According to SevenNet-l3i5+D3(BJ) (machine-learned potential), IrNiCsCl6 (P312) has a cell volume V of 252.0 Å³ and a number of formula units Z of 1.
According to r²SCAN+rVV10, Cd8Cs16OTe15 (Pmn21) has a cell volume V of 3458 Å³, a number of formula units Z of 2 and a volume per atom of 43.23 Å³.
At the r²SCAN+rVV10 level, Ag2SiP2 (I-42d) shows a cell volume V (Z = 4) of 362.8 Å³ and a volume per atom of 18.14 Å³.
At the r²SCAN level, Os3LuB2 (P6/mmm) shows a cell volume V (Z = 1) of 78.62 Å³.
According to r²SCAN+U, VSrO3 (P4/mbm) has a cell volume V of 115.0 Å³ and a number of atoms in the cell of 10.
According to r²SCAN+rVV10, Ge3Se4 (C2/m) has a cell volume V of 317.0 Å³ and a number of formula units Z of 2.
According to PBE+D3(BJ), KI (Fm-3m) has a cell volume V of 344.4 Å³, a number of atoms in the cell of 8 and a volume per atom of 43.05 Å³.
At the r²SCAN+rVV10 level, Sc4SeS3Te2 (Cm) shows a cell volume V of 485.3 Å³ and a number of atoms in the cell of 20.
According to GGA-PBEsol, NiPtSi2 (P4mm) has a cell volume V of 51.71 Å³ and a number of formula units Z of 1.
At the r²SCAN level, Pt6Ir3Ca2B6 (P6/mmm) shows a cell volume V of 245.6 Å³, a number of formula units Z of 1 and a volume per atom of 14.45 Å³.
At the r²SCAN level, MnZrGe (I4/mmm) shows a cell volume V of 210.6 Å³ and a number of atoms in the cell of 12.
At the GAM level, Bi2Au3K2Fr (R-3m) shows a cell volume V (hexagonal axes) of 905.7 Å³, a number of formula units Z of 3 and a volume per atom of 37.74 Å³.
At the PET-MAD-S 1.6 (machine-learned potential) level, Cd2CaBaSi2 (Pmm2) shows a cell volume V of 163.6 Å³ and a number of atoms in the cell of 6.
At the HSE level, Mg2C3 (C2/m) shows a cell volume V (Z = 2) of 108.2 Å³.
At the r²SCAN level, Al8Mn4Gd (I4/mmm) shows a cell volume V (Z = 2) of 408.2 Å³.
According to r²SCAN+U, FrCoTaO2F4 (C2) has a cell volume V (Z = 4) of 596.9 Å³.